Computed values

At the rev-vdW-DF2 level, Pb₂Sb₂S₃Po₂ (space group P-3m1) shows a cell volume V (9 atoms) of 261.7 Å³ and a volume per atom of 29.07 Å³. At the rVV10 level, SnSe2 (space group I4/mmm) shows a cell volume V of 313.4 Å³, a number of atoms in the cell of 12 and a volume per atom of 26.11 Å³. At the DFT (r2SCAN) level, intermetallic CuAl₂ (space group I4₁/amd) shows a cell volume V (12 atoms) of 177.6 Å³ and a volume per atom of 14.80 Å³. According to DFT (PBEsol), NiPt (space group Imm2) has a cell volume V of 205.8 Å³, a number of atoms in the cell of 16 and a volume per atom of 12.86 Å³. At the BEEF-vdW level, HfTe (space group P4/nmm) shows a cell volume V of 104.0 Å³ and a number of atoms in the cell of 4. At the PET-OMat-S (machine-learned potential) level, intermetallic YCu₅ (space group F-43m) shows a cell volume V (Z = 4) of 346.7 Å³ and a volume per atom of 14.45 Å³. At the DFT (LDA) level, CsCl-type CeTe shows a cell volume V of 52.98 Å³ and a number of atoms in the cell of 2. According to DFT (r2SCAN), the potassium cerium selenide KCeSe₄ (space group P4/nbm) has a cell volume V of 343.4 Å³ and a number of atoms in the cell of 12.